DFT results

Within r²SCAN+rVV10, triclinic C16H12O5 in No. 2 is found to have an effective electron mass at 9° to the b* axis of 1.9 mₑ and a conduction-band effective mass along a of 2.2 mₑ.
monoclinic AgCrS4Ti in No. 3 was studied in r2SCAN meta-GGA, where its effective mass of electrons along the crystallographic b axis equals 2.6 mₑ, its electron eff. mass (8° off the (100) normal) equals 2.7 mₑ and its conduction-band effective mass at 8° from the c axis equals 12 mₑ.
orthorhombic CsCuF6Pb in No. 74 was studied in r2SCAN meta-GGA, where its conduction-band effective mass along a equals 2.1 mₑ, its electron effective mass along c equals 17 mₑ and its effective mass of electrons along the crystallographic b axis equals 23 mₑ.
Within r²SCAN+rVV10, C8H8Cl2N4 in P-1 is found to have an electron effective mass at 15° from the b axis of 1.9 mₑ, an electron eff. mass (16° off the (100) normal) of 5.2 mₑ and an electron effective mass at 5° from c* of 36 mₑ.
Within r2SCAN meta-GGA, monoclinic CeCu2Se5Sr2 in No. 12 is found to have an effective mass of electrons along the crystallographic b axis of 8.2 mₑ.
Within r2SCAN meta-GGA, monoclinic B3Ga2Li2O9Rb in No. 13 is found to have an electron m* at 26° relative to [10−1] of 0.50 mₑ, an electron m* at 12° relative to [101] of 0.54 mₑ and an effective mass of electrons along the crystallographic b axis of 0.56 mₑ.
triclinic C13H17NO4 in No. 2 was studied in r²SCAN+rVV10, where its effective electron mass at 18° to the b* axis equals 2.9 mₑ, its conduction-band effective mass at 20° from the c axis equals 11 mₑ and its electron eff. mass (21° off the (100) normal) equals 18 mₑ.
triclinic MoO8RbV2 in No. 2 was studied in r²SCAN+U, where its effective mass of electrons at an angle of 6° to the crystallographic a axis equals 0.81 mₑ, its effective electron mass at 6° to the b* axis equals 5.0 mₑ and its electron effective mass at 2° from c* equals 30 mₑ.
post-perovskite GeMgO3 in No. 63 was studied in r2SCAN meta-GGA, where its conduction-band effective mass along a equals 0.27 mₑ, its electron effective mass along c equals 0.35 mₑ and its effective mass of electrons along the crystallographic b axis equals 0.36 mₑ.
tetragonal AgCaFSe in No. 129 was studied in r2SCAN meta-GGA, where its electron effective mass in the ab plane equals 0.29 mₑ and its electron effective mass along c equals 0.42 mₑ.
Within r²SCAN+rVV10, monoclinic Br3GaNa in No. 11 is found to have an effective mass of electrons along the crystallographic b axis of 0.84 mₑ, an electron m* at 15° relative to [10−1] of 1.1 mₑ and an electron eff. mass (23° off the (100) normal) of 1.7 mₑ.
rhombohedral CeRb4Te8U3 in No. 166 was studied in r²SCAN+rVV10, where its electron effective mass in the ab plane equals 0.51 mₑ and its electron effective mass along c equals 0.94 mₑ.